Simulation summary

When hexagonal AlO2Ti4Zn (space group P-6m2, #187) is calculated with DFT-r2SCAN, the elastic constant C11 is 277 GPa, the elastic constant C12 is 85.0 GPa, the elastic constant C13 is 114 GPa, the elastic constant C33 is 270 GPa and the elastic constant C44 is 114 GPa.
We ran r2SCAN+rVV10 on triclinic C5H13KN2O9P2 (space group P-1, #2) and found that its elastic constant C11 is 61.5 GPa, its elastic constant C12 is 19.2 GPa, its elastic constant C13 is 15.9 GPa, its elastic constant C22 is 32.3 GPa, its elastic constant C23 is 17.8 GPa and its elastic constant C33 is 51.5 GPa.
We ran DFT-r2SCAN on orthorhombic CaSi3SrZn (space group Fmmm, #69) and found that its elastic constant C44 is 37.2 GPa, its elastic constant C55 is 54.7 GPa and its elastic constant C66 is 42.8 GPa.
When orthorhombic Ho2Te5 (space group Cmcm, #63) is calculated with r2SCAN+rVV10, the elastic constant C44 is 19.7 GPa, the elastic constant C55 is 47.3 GPa and the elastic constant C66 is 19.4 GPa.
We ran DFT-r2SCAN on hexagonal Au3Sn6Sr2 (space group P-62m, #189) and found that its elastic constant C11 is 86.7 GPa, its elastic constant C12 is 51.4 GPa, its elastic constant C13 is 41.8 GPa, its elastic constant C33 is 90.4 GPa and its elastic constant C44 is 11.3 GPa.
When hexagonal In3Ir2Y3 (space group P-62m, #189) is calculated with DFT-r2SCAN, the elastic constant C11 is 142 GPa, the elastic constant C12 is 72.0 GPa, the elastic constant C13 is 71.9 GPa, the elastic constant C33 is 113 GPa and the elastic constant C44 is 53.7 GPa.
When orthorhombic CrI2O10Th (space group P212121, #19) is calculated with DFT-r2SCAN, the elastic constant C11 is 33.0 GPa, the elastic constant C12 is 38.0 GPa, the elastic constant C13 is 26.5 GPa, the elastic constant C22 is 93.4 GPa, the elastic constant C23 is 45.9 GPa and the elastic constant C33 is 76.0 GPa.
When trigonal AgMg6Pd2 (space group P-3m1, #164) is calculated with DFT-r2SCAN, the elastic constant C11 is 123 GPa, the elastic constant C12 is 52.6 GPa, the elastic constant C13 is 33.4 GPa, the elastic constant C33 is 127 GPa, the elastic constant C44 is 19.5 GPa and the elastic constant C14 is -16.1 GPa.